Formula & Symmetry & System & Theory & Remark & Result & expt. \\
\hline
CoRuPd2Si2 & P-4m2 & - & HSE06 hybrid DFT & doubtful & volume 14 Å³ per atom & - \\
barium manganese zirconium oxide (Ba2MnZrO6) & Fm-3m & - & r2SCAN+U & - & elastic constant (C11) 316 GPa; elastic constant (C12) 97.2 GPa; elastic constant (C44) 112 GPa & - \\
Ca2HfZrAs4 & P2/m & - & r2SCAN meta-GGA & - & colour CIELAB (L*) 71; colour CIELAB (a*) 2; colour CIELAB (b*) 18; colour CIELAB (C*) 18 & - \\
a-As14Se59Te27 & - & - & r2SCAN+rVV10 & a learned potential made the glass; this method failed its lab check; its conductivities tend to be low & Allen-Feldman thermal conductivity (100 K) 0.129 W/(m K); Allen-Feldman thermal conductivity (150 K) 0.134 W/(m K); Allen-Feldman thermal conductivity (200 K) 0.136 W/(m K); Allen-Feldman thermal conductivity (250 K) 0.137 W/(m K); Allen-Feldman thermal conductivity (400 K) 0.138 W/(m K); Allen-Feldman thermal conductivity (500 K) 0.139 W/(m K) & - \\
K2MgMo2O8·2H2O & P-1 & at 300 K & r2SCAN meta-GGA & - & lattice thermal conductivity 1.8 W/(m K); isotopically pure lattice thermal conductivity 1.8 W/(m K); lattice thermal conductivity in 100 nm grains 1.6 W/(m K); lattice thermal diffusivity 0.85 mm²/s; isochoric heat capacity 2.10 MJ/(m³ K) & - \\
BeCd3Se2Te2 & Cmm2 & - & PET-OMat-S (machine-learned potential) & - & formation energy -0.5 eV per atom & - \\
CuAu3Ga2Al2Te8 & P2 & - & r2SCAN meta-GGA & - & magnetic moment 0.0 μB per atom & - \\
indium trifluoride & R-3c & - & HSE06 hybrid DFT & - & calculated least direct gap 6.34 eV & band gap = 8.2 eV \\
scandium zirconium carbide (Sc3ZrC3) & I4132 & - & r2SCAN meta-GGA & - & volume 15 Å³ per atom & - \\
rutile CrO2 & P42/mnm & - & r2SCAN meta-GGA & - & nearest neighbours (Cr–O) 1.88 Å & - \\
eta-Fe5Si3 & - & Nb substitutional on Fe (Nb_Fe) (8-fold site), 1 in 20 & r2SCAN meta-GGA & - & lattice constant a 6.765 Å; lattice constant c 4.761 Å; mean distance from the doped site to its 8 nearest neighbours 2.508 Å; change in volume per atom 3.968 % & - \\
C16H8F8I4S2 & P-1 & - & r2SCAN+rVV10 & - & field gradient Vzz (S) -21.8 ×10²¹ V/m²; field gradient's asymmetry (S) 0.70; quadrupole coupling size (S) 36.6 MHz; highest NQR line (S) 19.8 MHz & - \\
cesium magnesium scandium sulfide (CsMgScS3) & Cmcm & - & r2SCAN+rVV10 & - & mean Bader basin volume (Cs) 36.5 Å³; mean Bader basin volume (Mg) 5.7 Å³; mean Bader basin volume (Sc) 10.5 Å³; mean Bader basin volume (S) 34.0 Å³ & - \\
Li4AgCl5 & R-3m & - & r2SCAN+D3(BJ)-ATM & - & electron effective mass 0.77 electron masses & - \\
MgGa2O2 & Cm & - & r2SCAN meta-GGA & - & density 5.12 g/cm³; energy above competing phases 62 meV/atom; cohesive energy 4.46 eV/atom; states at Fermi level 0.08 per eV per atom & - \\
Y2InSn & P21/m & - & r2SCAN meta-GGA & - & electrons per atom (filled shells, Y 4d) 2.0; band centre from the Fermi level (filled shells, Y 4d) -1.65 eV; electrons per atom (filled shells, In 5s) 1.2; band centre from the Fermi level (filled shells, In 5s) -5.64 eV; electrons per atom (filled shells, In 5p) 2.4; band centre from the Fermi level (filled shells, In 5p) -2.01 eV & - \\